{"formula": "triclinic InGeTaS₅", "sg": "P1̄", "xc": "r²SCAN", "mean net atomic charge of In from Bader analysis [e]": 0.73, "mean net atomic charge of Ge from Bader analysis [e]": 1.41, "mean net atomic charge of Ta from Bader analysis [e]": 2.20, "mean net atomic charge of S from Bader analysis [e]": -0.87}
{"formula": "rhombohedral MgLa₂FeO₆", "sg": "R3̄", "case": "neutral Fe_Mg center, 40-atom supercell, elemental reference states", "xc": "GGA-PBEsol", "ΔEf [eV]": 2.84}
{"formula": "orthorhombic Cd₄HgSSe₄(100)", "sg": "Imm2", "case": "t_film = 6.4 Å", "xc": "BLYP", "remark": "doubtful: it includes the strain energy of another functional's geometry", "specific surface energy [J/m^2]": 0.26}
{"formula": "rhombohedral Mn₃Fe₅", "sg": "R32", "xc": "GGA-PBEsol", "net magnetization [μB/atom]": 0.89}
{"formula": "Sc4S", "sg": "R-3m", "case": "at 0.5 GPa", "xc": "MACE-MPA-0 (machine-learned potential)", "remark": "without LO-TO splitting", "highest-frequency Γ mode without LO–TO splitting [cm⁻¹]": 326}
{"formula": "NaHClBr", "sg": "Cm", "xc": "HSE06", "calculated band-gap energy [eV]": 5.69}
{"formula": "tetragonal ScPtCd", "sg": "I4mm", "xc": "PET-OMat-S (machine-learned potential)", "lowest zone-center optical phonon frequency (negative if imaginary) [cm⁻¹]": 96.26}
{"formula": "orthorhombic sodium tin bromide", "sg": "Cmc2₁", "xc": "HISS", "calculated band-gap energy [eV]": 3.25}
{"formula": "orthorhombic Sc₂CuN", "sg": "Cmcm", "xc": "r²SCAN", "worst-axis ρ0λ [×10⁻¹⁶ Ω m²]": 39.7}
{"formula": "orthorhombic Ir₃Sn₄", "sg": "Pnma", "xc": "GGA-PBEsol", "formation energy from the elements [eV atom⁻¹]": -0.14}
{"formula": "hexagonal Ni₆GaSn", "sg": "P6̄m2", "xc": "r²SCAN", "electron occupation of the 3d subshell per nickel atom": 8.9, "occupied Ni 3d band center relative to the Fermi level [eV]": -1.90, "electron occupation of the 4s subshell per gallium atom": 1.3, "occupied Ga 4s band center relative to the Fermi level [eV]": -7.37, "electron occupation of the 4p subshell per gallium atom": 2.6, "occupied Ga 4p band center relative to the Fermi level [eV]": -4.04}
{"formula": "Ba4Sb2O9", "sg": "P63/m", "xc": "r²SCAN", "net magnetization [μB/atom]": 0.00}
{"formula": "LaMnGe", "sg": "P4/nmm", "case": "Ga substituting for Ge, 1 in 8", "xc": "GGA-PBEsol", "remark": "doubtful: it relaxed to a cell whose proportions differ from the given one's by over 8%", "ΔE_sub [eV]": 0.72}
{"formula": "demicheleite-(I) (bismuth sulfoiodide)", "sg": "Pnma", "xc": "r2SCAN+rVV10", "electron occupation of the 6s subshell per bismuth atom": 1.9, "normalized first moment of the occupied Bi 6s projected density of states about the VBM [eV]": -9.88, "electron occupation of the 6p subshell per bismuth atom": 2.2, "electron occupation of the 3p subshell per sulfur atom": 4.6, "normalized first moment of the occupied S 3p projected density of states about the VBM [eV]": -2.07, "electron occupation of the 5p subshell per iodine atom": 5.3}
{"formula": "Hf8Cd2Al2N5", "sg": "P-3m1", "xc": "r²SCAN", "weighted surface energy γ̄ (Wulff shape) [J/m^2]": 1.16, "area fraction of the dominant facet family in the Wulff shape [%]": 49, "equilibrium crystal shape (ECS) flatness": 1.93, "degree of elongation of the equilibrium particle shape": 1, "sphericity of the equilibrium crystal shape": 0.80, "formation energy of a 5-nanometer particle [eV atom⁻¹]": -1.055}
{"formula": "triclinic Ge₆SSe₄Te", "sg": "P1", "case": "As_Te center, site fraction 1/4", "xc": "HSE06", "remark": "doubtful: it relaxed to a cell whose proportions differ from the given one's by over 8%", "calculated largest Eg near the Fermi energy [eV]": 0.319, "calculated E_gap (HOMO-LUMO) [eV]": 0.000}
{"formula": "trigonal CaZn₂As₂(101̄2)", "sg": "P3̄m1", "case": "outermost layer As, subsurface Zn, from the bulk band edges", "xc": "HSE06", "surface EA [eV]": 3.34}
{"formula": "rhombohedral Rb₃Np₃VS₈", "sg": "R3̄m", "xc": "r2SCAN+rVV10", "site-resolved magnetic moment (V) [μB]": 2.27}
{"formula": "triclinic C₁₃H₁₁ClN₂OPt", "sg": "P1̄", "xc": "r2SCAN+rVV10", "volume per atom [Å³/atom]": 9.9}
{"formula": "triclinic Pb₃P₄O₁₃", "sg": "P1", "xc": "r²SCAN", "net magnetization [μB/atom]": 0.00}
{"formula": "V3MoS5Se3", "sg": "P3m1", "xc": "HSE06+D3(BJ)", "volume per atom [Å³/atom]": 17.3}
{"formula": "monoclinic La₃PtCu", "sg": "C2/m", "xc": "GGA-PBEsol", "θD from elastic constants [K]": 159.8}
{"formula": "BaPdSb2", "sg": "Cmcm", "case": "(010) surface, ending in Sb over Ba", "xc": "r2SCAN+rVV10", "specific surface energy [J/m^2]": 0.92}
{"formula": "Y4GePSe2", "sg": "P2/m", "xc": "r²SCAN", "formation energy from the elements [eV atom⁻¹]": -1.85}